DFT-PBEsol run on CsK4CuO2Se in P4/mmm, uniaxial strain ∥ [001]: -0.75% finished: lowest Γ-point phonon frequency excluding acoustic modes (imaginary reported as negative) = 50.77 cm^-1
Boltzmann equation in r2SCAN, with Te's mass set to 72.6 run on Ga2GeTe in I-42d, temperature: 300, grain: 20, mass of: Te, mass: 72.6 finished: κ_l,avg (T = 300 K, grain size 20 nm, BTE/r2SCAN, mass of one species altered) = 2.72 W/mK
DFT-HSE06 run on Ta2NbW3 in Cmmm, neutral Ta-on-Nb antisite defect, simulation box of 36 atoms finished: mean density of states in a window of roughly ±0.4 eV centred on E_F = 0.633 states/eV per atom
DFT-r2SCAN run on LaYAu in P4/nmm finished: spectral reflectance R(λ) at 450 nm = 50 %, spectral reflectance R(λ) at 550 nm = 58 %, spectral reflectance R(λ) at 633 nm = 59 %, spectral reflectance R(λ) at 650 nm = 58 %
r2SCAN+rVV10 run on Al2AmCl8 in P2/c finished: EFG V_zz (Al) = -0.56 ×10²¹ V/m², Al-site field-gradient asymmetry parameter = 0.43, magnitude of e²qQ/h at the Al site = 2.00 MHz, Al NQR frequency ν_NQR (highest line) = 0.579 MHz
DFT-HSE06 run on barium metaniobate (BaNb2O6) in C2221, (001) surface plane, top layer half a layer of O, then O, from the bulk band edges finished: surface electron affinity (EA) = 3.8 eV
DFT-HSE06 run on wurtzite aluminum nitride in P63mc, pair made of a Ca atom occupying an Al lattice site and an O atom occupying a N lattice site (remark: shallow levels aren't counted) finished: most positive stable charge state = 1 e, lowest stable q = 0 e
HSE03 run on La4CuZn in P4/mmm finished: computed band-gap energy = 0.0 eV